Calculated properties

Within r2SCAN, BaN$_{3}$Ni (space group #12) is found to have a shear modulus of 12.0 GPa, a Young's modulus of 32.5 GPa, a Poisson ratio of 0.35, a density of 4.12 g/cm³, a hydrostatic bulk modulus of 35.7 GPa and a universal anisotropy index of 1.9. Mn$_{2}$OSb$_{2}$Sr$_{2}$ (space group #194) was studied in r2SCAN+rVV10, where its shear modulus equals 29 GPa and its Young's modulus equals 74 GPa. Within r2SCAN, FeGa$_{12}$Sc$_{4}$ (space group #229) is found to have a shear modulus of 50.7 GPa, a Young's modulus of 128 GPa, a Poisson ratio of 0.27, a density of 6.28 g/cm³, a hydrostatic bulk modulus of 91.7 GPa and a universal anisotropy index of 0.04. Within r2SCAN, Au$_{7}$Ge$_{4}$La$_{3}$ (space group #12) is found to have a shear modulus of 29.3 GPa, a Young's modulus of 80.2 GPa, a Poisson ratio of 0.37, a density of 11.8 g/cm³, a hydrostatic bulk modulus of 102 GPa and a universal anisotropy index of 1.9. Within r2SCAN, ZnIn2S4 (space group I-42m) is found to have a shear modulus of 21.2 GPa, a Young's modulus of 54.0 GPa, a Poisson ratio of 0.27, a density of 4.13 g/cm³, a hydrostatic bulk modulus of 39.3 GPa and a universal anisotropy index of 1.3. When ZnIn2S4 ((III)a layered polytype, R3m) is measured, the density is 4.38 g/cm³. Within r2SCAN, BaIn$_{8}$Mg$_{4}$ (space group #139) is found to have a shear modulus of 16.3 GPa, a Young's modulus of 43.1 GPa, a Poisson ratio of 0.33, a density of 5.73 g/cm³, a hydrostatic bulk modulus of 40.9 GPa and a universal anisotropy index of 0.01. Ge$_{3}$MoNb$_{4}$ (space group #140) was studied in r2SCAN, where its shear modulus equals 106 GPa, its Young's modulus equals 270 GPa, its Poisson ratio equals 0.28, its density equals 8.73 g/cm³, its hydrostatic bulk modulus equals 200 GPa and its universal anisotropy index equals 0.12. Within r2SCAN, Cu$_{4}$Pd$_{3}$Pt (space group #123) is found to have a shear modulus of 40.9 GPa, a Young's modulus of 114 GPa, a Poisson ratio of 0.40, a density of 12 g/cm³, a hydrostatic bulk modulus of 181 GPa and a universal anisotropy index of 14. Within r2SCAN+U, NiO$_{12}$Sb$_{3}$Sr$_{4}$ (space group #229) is found to have a shear modulus of 85.1 GPa, a Young's modulus of 214 GPa, a Poisson ratio of 0.26, a density of 6.07 g/cm³, a hydrostatic bulk modulus of 148 GPa and a universal anisotropy index of 0.03. LaNi3Pt2 (space group Cmmm) was studied in r2SCAN, where its shear modulus equals 73.1 GPa, its Young's modulus equals 192 GPa, its Poisson ratio equals 0.31, its density equals 12.3 g/cm³, its hydrostatic bulk modulus equals 168 GPa and its universal anisotropy index equals 0.10. Within r2SCAN+rVV10, Cl$_{2}$F$_{6}$O$_{2}$Sb (space group #2) is found to have a shear modulus of 4.8 GPa, a Young's modulus of 12.8 GPa, a Poisson ratio of 0.34, a density of 3.17 g/cm³, a hydrostatic bulk modulus of 11.8 GPa and a universal anisotropy index of 11. μ-Fe$_{7}$Mo$_{6}$ was studied in r2SCAN, where its shear modulus equals 91 GPa.